r2SCAN meta-GGA gives a small hole polaron in MgB$_{2}$C$_{2}$ (Cmce, #64) (remark: no self-trapped carrier was found) a trapping energy of 0.00 eV.
r2SCAN meta-GGA gives CuInZrSe2S (Cmcm) a strongest infrared line of 107 cm-1, a strongest infrared line's intensity of 1028 km/mol, a total infrared intensity of 3432 km/mol and a highest polar longitudinal frequency of 297 cm-1.
r2SCAN meta-GGA predicts that LaCrOS$_{2}$ (Pnma, #62) has a specific heat at 300 K of 0.406 J/(g K).
r²SCAN with spin–orbit coupling gives CuCrGeS$_{4}$ (Imma, #74) a magnetic anisotropy constant of 0.022 MJ/m³ and a magnetic anisotropy energy of 0.017 meV per magnetic atom.
r²SCAN+rVV10 predicts that NaCl (100) on NdOBr (001), fit 2 has a work of separation of 0.162 J/m², a shortest distance across of 3.47 Å and an interface dipole of 0.0685 eV.
HSE06 hybrid DFT gives La$_{6}$Si$_{2}$Te$_{3}$S (C2/m, #12) a calculated band gap with spin-orbit coupling of 0.00 eV.
HSE06 with spin–orbit coupling gives conduction electrons in zinc silicate-III (Pnma, #62) a Seebeck coefficient at 900 K (doping 1e+18 per cm³) of -515 μV/K, a Seebeck coefficient at 900 K (doping 1e+19 per cm³) of -319 μV/K and a Seebeck coefficient at 900 K (doping 1e+20 per cm³) of -141 μV/K.
r2SCAN meta-GGA gives Tl$_{6}$Si$_{2}$O$_{7}$ (P$\bar{3}$, #147) an electrons per atom (filled shells, O 2p) of 5.1 and a band centre from the valence band top (filled shells, O 2p) of -3.46 eV.
DFT (PBEsol) gives Cs$_{2}$RbAsF$_{6}$ (Fm$\bar{3}$m, #225) ([110] axis strained uniaxially by +1.6%) a lowest optical phonon at the zone centre (negative if imaginary) of -57.28 cm⁻¹.
r²SCAN+rVV10 predicts that Rb$_{3}$GdP$_{2}$S$_{8}$ (P2$_{1}$, #4) has a nearest neighbours (P–S) of 2.01 Å, a nearest neighbours (Gd–S) of 2.82 Å and a nearest neighbours (Rb–S) of 3.26 Å.
r2SCAN meta-GGA gives pyrochlore lanthanum hafnate (300 K) a frequency below which heat is carried (50%) of 53 cm-1 and a frequency below which heat is carried (90%) of 256 cm-1.
r2SCAN meta-GGA predicts that the neodymium rhenium silicide Nd$_{2}$Re$_{3}$Si$_{5}$ (P4/mnc, #128) has a shear modulus of 91.1 GPa, a Young's modulus of 231 GPa, a Poisson ratio of 0.27, a density of 9.49 g/cm³, a hydrostatic bulk modulus of 160 GPa and a universal anisotropy index of 0.32.
r2SCAN meta-GGA predicts that LaPd$_{2}$B$_{2}$C (I4/mmm, #139) has an interband ε2 (0.5 eV) of 28, an interband ε2 (0.75 eV) of 19, an interband ε2 (1 eV) of 8.1, an interband ε2 (1.25 eV) of 5.7, an interband ε2 (1.5 eV) of 5.8 and an interband ε2 (2 eV) of 12.
r²SCAN+rVV10 predicts that demicheleite-(Cl) (BiSCl) (Pnma) has a bulk over shear modulus of 2.19, a longitudinal sound speed of 2.66 km/s, a transverse sound speed of 1.42 km/s, a mean sound speed of 1.58 km/s, a Debye temperature of 160 K and a minimum lattice thermal conductivity of 0.35 W/(m K).
r2SCAN meta-GGA predicts that MgZrFe4 (F-43m) has a states at the Fermi level per eV per atom of its element (Zr 4d) of 0.89 and a states at the Fermi level per eV per atom of its element (Fe 3d) of 1.13.
HSE06 with spin–orbit coupling gives p-type carriers in bismuth indium sulfide Bi$_{3}$InS$_{6}$ (Cmc2$_{1}$, #36) a Seebeck coefficient at 600 K (doping 1e+18 per cm³) of 759 μV/K, a Seebeck coefficient at 600 K (doping 1e+19 per cm³) of 560 μV/K, a Seebeck coefficient at 600 K (doping 1e+20 per cm³) of 362 μV/K and a Seebeck coefficient at 600 K (doping 1e+21 per cm³) of 163 μV/K.
DFT (PBEsol) gives GeSi3 (P2/m) (-1.5% biaxial strain in the (010) plane) (remark: doubtful: the gap is so narrow that the bands may be crossed or inverted) a calculated smallest direct gap of 0.185 eV.
HSE06 hybrid DFT gives the (110) surface of MgCd2Te3 (Cmc21) (9.0 Å film) a surface electron affinity of 3.35 eV.
r2SCAN meta-GGA gives the yttrium titanium phosphide YTiP$_{2}$ (R$\bar{3}$m, #166) a permittivity at 633 nm (ε1) of 6.8 and a permittivity at 633 nm (ε2) of 12.
In the lab, Ba3Sn2S7 (P21/c) shows a density of 4.21 g/cm³ (monoclinic, calculated from lattice parameters, X-ray). r²SCAN+rVV10 predicts that the barium tin sulfide Ba$_{3}$Sn$_{2}$S$_{7}$ (P2$_{1}$/c, #14) has a shear modulus of 16.0 GPa, a Young's modulus of 41.5 GPa, a Poisson ratio of 0.30, a density of 4.20 g/cm³, a hydrostatic bulk modulus of 33.6 GPa and a universal anisotropy index of 0.39.
r2SCAN meta-GGA gives the tantalum nickel boride Ta$_{2}$NiB$_{2}$ (Immm, #71) a states at the Fermi level per eV per atom of its element (Ta 5d) of 0.53, a states at the Fermi level per eV per atom of its element (Ni 3d) of 0.70 and a states at the Fermi level per eV per atom of its element (B 2p) of 0.14.
r²SCAN+U predicts that Cs$_{2}$PuI$_{2}$Br$_{4}$ (C2/m, #12) has a mean Bader charge (Cs) of 0.87 e, a mean Bader charge (Pu) of 2.01 e, a mean Bader charge (I) of -0.58 e and a mean Bader charge (Br) of -0.65 e.
r2SCAN meta-GGA predicts that RbAcF₄ (P4/mmm, No. 123) has a formation energy of -4.01 eV/atom.
r2SCAN meta-GGA predicts that the (0 1 1) facet of barium azide (Ba(N$_{3}$)$_{2}$) (P2$_{1}$/m, #11) (terminated by 4 N, with N beneath, from the bulk band edges) has a surface electron affinity of 2.05 eV.